{"compound": "triclinic C10H13NO5Rh", "space_group": "No. 2", "method": "r2SCAN+rVV10", "convex hull distance ΔE_hull [meV/atom]": 171, "cohesion energy [eV atom⁻¹]": 4.82, "crystallographic density Dx [g/cm³]": 2.08}
{"compound": "In3Al3As2Sb4", "space_group": "P3m1", "system": "on the lattice of In3Al3P2Sb4", "method": "GGA-PBEsol", "lowest optical phonon frequency at Γ (imaginary shown as negative) [cm-1]": 23.37}
{"compound": "trigonal Ti4Pd3Zn2", "space_group": "No. 164", "method": "r²SCAN", "real part of the dielectric function at 633 nm": -2.6, "imaginary permittivity ε″ at 633 nm": 19}
{"compound": "monoclinic ordered Hf0.5Ti0.5SSe", "space_group": "No. 6", "system": "atomically thin sheet, 2-layer stack", "method": "r2SCAN+D3(BJ)", "energy of cleavage [J m⁻²]": 0.4}
{"compound": "monoclinic Ra2AcRuO6", "space_group": "No. 12", "method": "r2SCAN shifted to the HSE06 gap", "long-wavelength limit of the optical refractive index n∞": 2.22, "ε∞": 4.92, "n(589 nm)": 2.33, "long-wavelength refractive-index anisotropy": 0.020, "birefringence at a wavelength of 589 nm": 0.038, "absorption threshold for vertical transitions at α = 1 μm⁻¹ [eV]": 3.02}
{"compound": "tetragonal Ba4CdIn", "space_group": "No. 123", "method": "r²SCAN", "reflectivity (450 nm) [%]": 41, "reflectivity (550 nm) [%]": 51, "reflectivity (633 nm) [%]": 57, "reflectivity (650 nm) [%]": 58}
{"compound": "B1 AgCl(100) surface", "system": "AgCl-terminated, with AgCl beneath", "method": "r²SCAN", "outward relaxation of surface Ag atoms relative to the slab center [Å]": -0.06, "outward relaxation of surface Cl atoms relative to the slab center [Å]": 0.12}
{"compound": "tetragonal SrAg2BS4", "space_group": "No. 121", "method": "r²SCAN", "wavelength of the dip in reflectivity [nm]": 660, "minimum reflectance of the dip [%]": 10}
{"compound": "hexagonal LuRu3B2", "space_group": "No. 191", "method": "r²SCAN", "resistivity × MFP, worst axis [×10⁻¹⁶ Ω m²]": 13.5}
{"compound": "tetragonal MgGa2SiN4", "space_group": "No. 121", "system": "point defect Zn_Ga, in the growth environment that most promotes this defect", "method": "r2SCAN with HSE06 band edges", "remark": "further charges may be stable", "ΔHf (EF = E_VBM + Eg/2) [eV]": 1.29}
{"compound": "orthorhombic HfZr2PdCu2Al3", "space_group": "No. 38", "method": "r²SCAN", "principal component of the electric field gradient at the copper site [×10²¹ V/m²]": -3.30, "EFG asymmetry parameter η at the Cu site": 0.22, "absolute value of the nuclear quadrupole coupling constant of copper [MHz]": 17.6, "highest pure quadrupole resonance frequency of copper [MHz]": 8.85}
{"compound": "zinc-blende InP", "space_group": "No. 216", "method": "r2SCAN+rVV10", "modulus of rigidity [GPa]": 34, "elastic modulus (E) [GPa]": 88, "expt.": "shear modulus 34 GPa, Young's modulus 93.8 GPa (zincblende, isotropic polycrystal average)"}